Calculated properties

r²SCAN+U run on brownmillerite Ca2FeGaO5 finished: conduction-band density-of-states effective mass = 14 m_e, effective DOS Nc (T = 300 K) = 1.3e+21 per cm³, energy distance to the next-lowest conduction band with the same spin orientation = 0.00 eV, effective hole mass = 0.75 m_e, effective hole mass for density of states calculations = 2.0 m_e, valence band effective density of states Nv at 300 K = 6.9e+19 per cm³
r2SCAN run on monoclinic LaAc(BO3)2 (space group C2/c, No. 15) finished: conduction-band density-of-states effective mass = 0.89 m_e, effective DOS Nc (T = 300 K) = 2.1e+19 per cm³, E_CB2 − E_CB1 = 0.01 eV, effective hole mass = 2.4 m_e, effective hole mass for density of states calculations = 3.1 m_e, valence band effective density of states Nv at 300 K = 1.3e+20 per cm³
r2SCAN run on orthorhombic LiTiON (space group Pmmn, No. 59) finished: conduction-band density-of-states effective mass = 3.3 m_e, effective DOS Nc (T = 300 K) = 1.5e+20 per cm³, E_CB2 − E_CB1 = 0.00 eV, effective hole mass = 0.39 m_e, effective hole mass for density of states calculations = 1.1 m_e, valence band effective density of states Nv at 300 K = 2.8e+19 per cm³
r²SCAN+U run on tetragonal Ca2FeAsO6 (space group P4mm, No. 99) finished: conduction-band density-of-states effective mass = 11 m_e, effective DOS Nc (T = 300 K) = 9e+20 per cm³, energy distance to the next-lowest conduction band with the same spin orientation = 0.01 eV, effective hole mass = 1.5 m_e, effective hole mass for density of states calculations = 3.8 m_e, valence band effective density of states Nv at 300 K = 1.8e+20 per cm³
r2SCAN run on K2Cu4Sc4S9 (space group C2/m) finished: conduction-band density-of-states effective mass = 2.0 m_e, effective DOS Nc (T = 300 K) = 7.3e+19 per cm³, E_CB2 − E_CB1 = 0.50 eV, effective hole mass = 0.79 m_e, effective hole mass for density of states calculations = 0.94 m_e, valence band effective density of states Nv at 300 K = 2.3e+19 per cm³
r²SCAN+rVV10 run on monoclinic MgAl2Te2Se2 (space group C2, No. 5) finished: conduction-band density-of-states effective mass = 0.36 m_e, effective DOS Nc (T = 300 K) = 5.3e+18 per cm³, E_CB2 − E_CB1 = 0.57 eV, effective hole mass = 0.87 m_e, effective hole mass for density of states calculations = 3.7 m_e, valence band effective density of states Nv at 300 K = 1.8e+20 per cm³
r²SCAN+U+rVV10 run on TlPbVBr6 (space group P312) finished: conduction-band density-of-states effective mass = 4.7 m_e, effective DOS Nc (T = 300 K) = 2.5e+20 per cm³, energy distance to the next-lowest conduction band with the same spin orientation = 1.06 eV, energy offset to the CBM of the other spin channel = 1.34 eV, effective hole mass = 3.5 m_e, effective hole mass for density of states calculations = 4.9 m_e
r²SCAN+rVV10 run on tetragonal CsKCaBr4 (space group I4mm, No. 107) finished: conduction-band density-of-states effective mass = 0.40 m_e, effective DOS Nc (T = 300 K) = 6.3e+18 per cm³, E_CB2 − E_CB1 = 0.26 eV, effective hole mass = 4.0 m_e, effective hole mass for density of states calculations = 5.6 m_e, valence band effective density of states Nv at 300 K = 3.3e+20 per cm³
r²SCAN+rVV10 run on C7H10N2O2 (space group P-1) finished: conduction-band density-of-states effective mass = 13 m_e, effective DOS Nc (T = 300 K) = 1.1e+21 per cm³, E_CB2 − E_CB1 = 0.02 eV, effective hole mass = 8.0 m_e, effective hole mass for density of states calculations = 9.0 m_e, valence band effective density of states Nv at 300 K = 6.7e+20 per cm³
r²SCAN+rVV10 run on triclinic CsAuBr6 (space group P-1, No. 2) finished: conduction-band density-of-states effective mass = 2.7 m_e, effective DOS Nc (T = 300 K) = 1.1e+20 per cm³, E_CB2 − E_CB1 = 0.85 eV, effective hole mass = 2.7 m_e, effective hole mass for density of states calculations = 4.2 m_e, valence band effective density of states Nv at 300 K = 2.1e+20 per cm³
r2SCAN run on tetragonal CsKU2O7 (space group P4/mmm, No. 123) finished: conduction-band density-of-states effective mass = 16 m_e, effective DOS Nc (T = 300 K) = 1.6e+21 per cm³, E_CB2 − E_CB1 = 0.00 eV, effective hole mass = 1.3 m_e, effective hole mass for density of states calculations = 1.4 m_e, valence band effective density of states Nv at 300 K = 4.2e+19 per cm³
r²SCAN+rVV10 run on tetragonal BaCdSbF (space group P4/nmm, No. 129) finished: conduction-band density-of-states effective mass = 0.35 m_e, effective DOS Nc (T = 300 K) = 5.3e+18 per cm³, E_CB2 − E_CB1 = 1.16 eV, effective hole mass = 0.47 m_e, effective hole mass for density of states calculations = 2.4 m_e, valence band effective density of states Nv at 300 K = 9.3e+19 per cm³
r²SCAN+rVV10 run on orthorhombic In4SnSe7 (space group Pmn2_1, No. 31) finished: conduction-band density-of-states effective mass = 1.3 m_e, effective DOS Nc (T = 300 K) = 3.8e+19 per cm³, E_CB2 − E_CB1 = 0.00 eV, effective hole mass = 1.9 m_e, effective hole mass for density of states calculations = 2.7 m_e, valence band effective density of states Nv at 300 K = 1.1e+20 per cm³
r²SCAN+rVV10 run on orthorhombic RbDy2Cl7 (space group Pnma, No. 62) finished: conduction-band density-of-states effective mass = 1.6 m_e, effective DOS Nc (T = 300 K) = 4.8e+19 per cm³, E_CB2 − E_CB1 = 0.00 eV, effective hole mass = 3.6 m_e, effective hole mass for density of states calculations = 6.7 m_e, valence band effective density of states Nv at 300 K = 4.3e+20 per cm³
r²SCAN+U run on monoclinic ZnCr2(PO4)2 (space group C2/c, No. 15) finished: conduction-band density-of-states effective mass = 2.3 m_e, effective DOS Nc (T = 300 K) = 8.7e+19 per cm³, energy distance to the next-lowest conduction band with the same spin orientation = 0.00 eV, energy offset to the CBM of the other spin channel = 0.15 eV, effective hole mass = 18 m_e, effective hole mass for density of states calculations = 9.6 m_e
r2SCAN run on monoclinic NaCuMgSe2 (space group P2/c, No. 13) finished: conduction-band density-of-states effective mass = 0.54 m_e, effective DOS Nc (T = 300 K) = 9.9e+18 per cm³, E_CB2 − E_CB1 = 0.07 eV, effective hole mass = 1.2 m_e, effective hole mass for density of states calculations = 1.8 m_e, valence band effective density of states Nv at 300 K = 5.9e+19 per cm³